formula  space group  system  method  remark  result
SrNiSn3 intermetallic  I4mm, No. 107  -  PBEsol with spin–orbit coupling  -  T_c assuming an effective Coulomb repulsion μ* of 0.10 0.00 K; T_c assuming an effective Coulomb repulsion μ* of 0.16 0.00 K
C13H9FN2O4  P21  -  HSE06  -  calculated smallest direct band-gap energy E_g,dir 4.13 eV; calculated E_g^SOC 4.13 eV
K3Cu2MnCl9  P-3m1  -  r²SCAN  -  magnon energy bandwidth 103 meV
BaSm2PtO5  P4/mbm  Pt on Ba's site, in the growth that favours it most  r2SCAN with HSE06 band edges  -  formation energy ΔE_f with the Fermi level at the center of the bandgap 3.04 eV
film of CsAuCl3(001) [I4/mmm] on CZTS(001) [I-4]  -  -  r2SCAN+rVV10  -  interface separation energy 0.431 J/m^2; shortest nearest-neighbor distance across the interface 2.31 angstrom
glassy 78.4HfO2-13.6Lu2O3-8ZrO2 (mol%)  -  -  r2SCAN+rVV10  a learned potential made the glass; this method failed its lab check; its conductivities tend to be low  κ_AF at 600 K 0.926 W/m·K
YNi2Al3  P6/mmm  -  r²SCAN  -  ρλ figure of merit along the worst transport axis 13.3 ×10⁻¹⁶ Ω m²
Mg2Sn2AsP3  C2, No. 5  -  r2SCAN+rVV10  -  elastic tensor component C46 1.4 GPa
Mg6ZnIn2 intermetallic  P-62m, No. 189  (10-10) surface, 14.0 Å thick  r2SCAN+rVV10  -  surface energy σ 0.79 J/m^2
glassy Al0.42Si0.36Hf0.22O1.28N0.34  -  -  r2SCAN+rVV10  a learned potential made the glass  harmonic heat capacity at 100 K 0.164 kJ/(kg K); harmonic heat capacity at 150 K 0.268 kJ/(kg K); harmonic heat capacity at 200 K 0.357 kJ/(kg K); harmonic heat capacity at 250 K 0.430 kJ/(kg K); harmonic heat capacity at 300 K 0.490 kJ/(kg K); harmonic heat capacity at 400 K 0.574 kJ/(kg K)
barium strontium hafnium oxide (BaSrHf2O6)  R3, No. 146  shear strain of +0.75% between the [0001] and [11-20] directions  GGA-PBEsol  -  lowest ω_opt(Γ) (< 0 if imaginary) 102.2 cm^-1; ⟨ε_∞⟩ 4.061; orientationally averaged refractive index in the long-wavelength limit 2.015
RhPt intermetallic  I41/amd, No. 141  (110) surface, 9.5 Å thick  HSE06  -  DOS within ~0.2 eV of E_F 0.964 states/eV per atom
Ba2Ta6O15(SeO3)2  C2/m, No. 12  -  r2SCAN with spin–orbit coupling  -  r2SCAN+SOC band gap 3.31 eV
C8H14ClNO  P21, No. 4  -  r2SCAN+rVV10  -  electron effective mass for density of states calculations 5.2 m₀; CB effective density of states at 300 K 3e+20 per cm³; splitting between the lowest and second-lowest conduction bands 0.01 eV; m_h* 3.2 m₀; density of states effective mass of holes 3.9 m₀; N_V (300 K) 2e+20 per cm³
V3Ni2Rh3 intermetallic  Immm, No. 71  -  r²SCAN  -  ρλ figure of merit along the worst transport axis 30.2 ×10⁻¹⁶ Ω m²
La2PtAu intermetallic  R3m, No. 160  -  r²SCAN  -  cell volume per atom 28.8 Å^3/atom